Simulation summary

[r2SCAN] Zr3C2H (P-3m1, trigonal): unit cell volume (Z = 1) = 77.82 Å³
[RPBE] LiMgVO4 (Cmcm, orthorhombic): cell volume (28 atoms) = 322.0 Å³
[r2SCAN+rVV10] MgSb2 (I4_122, tetragonal): cell volume V = 368.8 Å³, number of formula units Z = 4
[r2SCAN+U] Na3Cu(CO3)(PO4) (P2_1/m, monoclinic): conventional cell volume = 297.2 Å³, number of atoms in the cell = 26
[SevenNet-0 (machine-learned potential)] LaPt3Zn2 (P6/mmm): conventional cell volume = 111.0 Å³, number of formula units Z = 1
[WC] In2NAs (Pmc2_1, orthorhombic): conventional cell volume = 171.4 Å³, number of atoms in the cell = 8
[PBEsol] PtIn5 (P21/m): unit cell volume (12 atoms) = 276.1 Å³, volume per atom = 23.01 Å³
[r2SCAN] ZrCrSb (Pnma, orthorhombic): cell volume = 239.4 Å³, number of atoms in the cell = 12
[optB88-vdW] LaNi12B6 (Cmc2_1, orthorhombic): conventional cell volume (76 atoms) = 791.9 Å³
[SCAN] HfTiN2S (I4mm, tetragonal): unit cell volume = 181.2 Å³, number of atoms in the cell = 10
[r2SCAN] NaCdPSe4 (I-4): cell volume = 428.7 Å³, number of atoms in the cell = 14
[PET-OMAD-S (machine-learned potential)] Al3PSb2 (I-4m2): unit cell volume (12 atoms) = 310.8 Å³
[r2SCAN] LiSc3Ru2 (P-3m1, trigonal): unit-cell volume (Z = 1) = 101.7 Å³
[r2SCAN] Sc3CoIr2 (P-3m1, trigonal): unit cell volume = 195.8 Å³, number of atoms in the cell = 12
[r2SCAN] CsCuF3 (Pbcn, orthorhombic): unit cell volume = 365.4 Å³, number of atoms in the cell = 20
[PET-OMAD-S (machine-learned potential)] W3Re (P2/m, monoclinic): cell volume = 61.71 Å³, number of atoms in the cell = 4
[r2SCAN] CsAu(OH)2 (P1, triclinic): cell volume V (Z = 1) = 106.9 Å³, volume per atom = 17.82 Å³
[PBEsol] Pb5SSe4 (I4/mmm, tetragonal): cell volume V (20 atoms) = 556.2 Å³
[PBE+D3(BJ)] hcp Li (P6_3/mmc, hexagonal): unit cell volume (2 atoms) = 37.84 Å³, volume per atom = 18.92 Å³
[r2SCAN] RbK3Na2P2 (P3m1, trigonal): cell volume V = 249.9 Å³, number of formula units Z = 1
[r2SCANh] K2PdH4 (I4/mmm, tetragonal): volume of the conventional unit cell = 258.9 Å³, number of formula units Z = 2
[PET-OMat-S (machine-learned potential)] NdPd2Ge2 (I4/mmm, tetragonal): unit cell volume (10 atoms) = 193.0 Å³, volume per atom = 19.30 Å³
[r2SCANh] La3CuGeSe7 (P6_3, hexagonal): unit cell volume (Z = 2) = 621.1 Å³
[r2SCAN] Ta6MoFe (I4/mmm, tetragonal): unit cell volume = 268.8 Å³, number of atoms in the cell = 16, volume per atom = 16.80 Å³